DFT results

We ran r2SCAN, intrinsic part, bands filled at 300 K on orthorhombic Ta₈MoGa₂Sn (space group No. 66) and found that its intrinsic spin Hall conductivity calculated with r²SCAN is -895 ħ/e S/cm and its unconventional spin Hall conductivity (r²SCAN, spin polarisation along the spin flow) is 489 ħ/e S/cm.

When tetragonal Sc₂Bi (space group No. 139) is calculated with r2SCAN meta-GGA, the ΔEf is -0.6 eV/atom.

We ran r2SCAN + spin-orbit coupling on C12H24N10O8Zn (space group P-1) and found that its spin-splitting energy ΔE (VB) is 0.00 meV, its k-linear spin-splitting coefficient of the valence band is 0.00 eV Å, its SOC-induced conduction-band spin splitting is 0.00 meV and its conduction-band spin-splitting constant α is 0.00 eV Å.

We ran r2SCAN meta-GGA on cubic RhSbTe (space group No. 198) and found that its high-frequency dielectric constant ε∞ is 23.2, its vibrational part of the static dielectric constant is 6.31, its RI is 4.81, its optical anisotropy Δn is 0.000, its reflectance in the transparent region below the gap is 0.430 and its electronic contribution to the polarizability is 14.1 Å³ per formula unit.

We ran r2SCAN meta-GGA on CaPt2In3 (space group Pn-3m) and found that its theoretical bandgap is 0.0 eV.

We ran r2SCAN+D3(BJ) on a neutral Bi vacancy (site 2 of 5) in Bi5SbSe2Te7 (space group P1) (30-atom cell) and found that its mean radial shift ⟨Δr⟩ of the defect's first neighbours (negative if inward) is 0.028 angstrom and its largest displacement magnitude among host-lattice atoms is 0.610 angstrom.

We ran r2SCAN meta-GGA on Sr3CaAu2Sb2 (space group P-4m2) and found that its harmonic average of the effective mass of holes over crystal directions is 0.138 mₑ, its highest Γ-point phonon frequency of the simulation cell is 176.0 cm^-1 and its mixing energy relative to Sr₂AuSb and Ca₂AuSb in the Fm-3m structure is 9.272 meV per atom.

We ran G0W0+BSE on monoclinic Sc₂Hf₂O₇ (space group No. 12) (using the In₂Hf₂O₇ cell parameters) and found that its binding energy of the first direct exciton is 0.994 eV, its energy of the first bright exciton is 5.515 eV and its refractive index at 589 nm including excitonic effects is 2.024.

We ran r2SCAN meta-GGA on monoclinic AgSeS (space group No. 10) and found that its Se-site Vzz is 37.1 ×10²¹ V/m², its ηQ(Se) is 0.03, its S-site Vzz is 17.3 ×10²¹ V/m², its ηQ(S) is 0.02, its S quadrupolar coupling constant CQ (absolute value) is 29.1 MHz and its highest-frequency S NQR line is 14.6 MHz.

We ran r2SCAN+rVV10 with HSE06 band edges on a hydrogen interstitial defect (Hᵢ) in trigonal DyAl₃Cl₁₂ (space group No. 151) (remark: 4f levels left out) and found that its (+/-) level relative to the valence band maximum is 2.92 eV and its (+/-) level's depth below the conduction band minimum is 2.79 eV.

When hexagonal LuNiPb (space group No. 189) is calculated with r2SCAN meta-GGA, the 5d orbital population per Lu atom (occupied states) is 2.2, the lutetium 5d band centre (filled states only, Fermi level at zero) is -2.58 eV, the 4f orbital population per Lu atom (occupied states) is 14, the lutetium 4f band centre (filled states only, Fermi level at zero) is -5.13 eV, the 3d orbital population per Ni atom (occupied states) is 8.9 and the nickel 3d band centre (filled states only, Fermi level at zero) is -1.83 eV.

We ran r2SCAN meta-GGA on monoclinic SrCrN₃ (space group No. 11) and found that its shortest N–N distance is 1.29 angstrom, its dNN(Cr–N) is 1.75 angstrom and its dNN(Sr–N) is 2.62 angstrom.

When altaite (lead telluride) (uniaxial [110] strain of +2.25%, laterally clamped) is calculated with r2SCAN meta-GGA, the lowest zone-centre optic mode frequency (negative when imaginary) is -33.57 cm^-1.

When monoclinic Pd₅Te₆ (space group No. 12) is calculated with r2SCAN meta-GGA, the theoretical bandgap is 0.0 eV.

When orthorhombic MgHfZnGa (space group No. 47) (+2.25% (010) biaxial strain) is calculated with DFT (PBEsol), the lowest zone-centre optic mode frequency (negative when imaginary) is 113.0 cm^-1.

When P6₃/mmc MnAs(10-10) on I-42m Cu₂CdGeSe₄(001) is calculated with r2SCAN+rVV10, the shortest nearest-neighbour distance across the interface is 2.38 angstrom and the dipole-induced potential shift at the interface is 0.01 eV.